Simulation summary

When monoclinic ordered Hf$_{0.75}$Ti$_{0.25}$Se$_2$ (C2/m) is calculated with PBE+D3(BJ), the unit cell volume is 560.3 Å³ and the number of atoms in the cell is 24.
We ran r2SCAN on trigonal HfTi$_2$CN$_2$ (P3m1) and found that its unit cell volume (6 atoms) is 62.89 Å³.
We ran PBEsol on hexagonal BaCuSb (P6$_3$/mmc) and found that its unit cell volume (6 atoms) is 168.4 Å³.
When Y4InS3 (Pm-3m) is calculated with r2SCAN, the unit cell volume is 188.4 Å³ and the number of atoms in the cell is 8.
We ran r2SCAN+U on Ba15LaCu8O24 (C2) and found that its unit cell volume is 1629 Å³ and its number of atoms in the cell is 96.
When hexagonal Ba$_2$CuAu (P6$_3$/mmc) is calculated with CHGNet 0.3.0 (machine-learned potential), the unit cell volume (8 atoms) is 307.3 Å³ and the volume per atom is 38.42 Å³.
When AcAlF6 (R-3m) is calculated with r2SCAN, the unit cell volume (hexagonal axes, 24 atoms) is 293.5 Å³ and the volume per atom is 12.23 Å³.
We ran r2SCAN on monoclinic ordered Rb$_{0.2}$Na$_{0.8}$I (C2/m) and found that its unit cell volume is 740.4 Å³ and its number of atoms in the cell is 20.
We ran r2SCAN on orthorhombic ordered Ba$_{0.5}$Ca$_{0.5}$Si$_2$ (C222$_1$) and found that its unit cell volume is 563.1 Å³, its number of atoms in the cell is 24 and its volume per atom is 23.46 Å³.
When trigonal Sb$_2$AlP$_2$As (P-3m1) is calculated with PET-OMat-S (machine-learned potential), the unit cell volume (Z = 1) is 126.7 Å³.
We ran PET-OMat-S+D3(BJ) (machine-learned potential) on 4H-SiC (P63mc) and found that its unit cell volume is 82.17 Å³ and its number of formula units Z is 4.
We ran rev-vdW-DF2 on MnBi2Te4 (R-3m) and found that its unit cell volume (hexagonal axes) is 663.6 Å³ and its number of formula units Z is 3.
We ran BEEF-vdW on cubic TiCr$_2$Mn (F-43m) and found that its unit cell volume (16 atoms) is 196.7 Å³.
We ran EAM (force field) on monoclinic Mg$_3$Pd$_6$Ag$_2$Au (C2/m) (remark: doubtful: it relaxed to a cell whose proportions differ from the given one's by over 8%) and found that its unit cell volume is 399.6 Å³, its number of formula units Z is 2 and its volume per atom is 16.65 Å³.
We ran LDA on monoclinic In$_2$SnCl$_2$Br$_2$ (C2/m) and found that its unit cell volume is 405.6 Å³ and its number of formula units Z is 2.
When Ruddlesden–Popper Sr$_3$V$_2$O$_7$ (I4/mmm) is calculated with PET-OMat-S (machine-learned potential), the unit cell volume is 313.9 Å³ and the number of atoms in the cell is 24.